Simulation summary

Q: What does DFT-HSE06 give for Rb₄Ag₃F₁₀ in I4/mmm?
A: The sizes of the largest moments within atomic spheres (Ag) is 0.61 μB and the sizes of the largest moments within atomic spheres (F) is 0.12 μB.

Q: What does DFT-HSE06 give for Ba₂Pr₂Co₄O₁₁ in P2/m (remark: 4f moments left out)?
A: The sizes of the largest moments within atomic spheres (Co) is 3.01 μB and the sizes of the largest moments within atomic spheres (O) is 0.24 μB.

Q: What does DFT-HSE06 give for In4SbS8 in Cm?
A: The sizes of the largest moments within atomic spheres (S) is 0.22 μB and the sizes of the largest moments within atomic spheres (Sb) is 0.12 μB.

Q: What does DFT-HSE06 give for Sr₂TcH₆ in Fm-3m?
A: The sizes of the largest moments within atomic spheres (Tc) is 0.43 μB.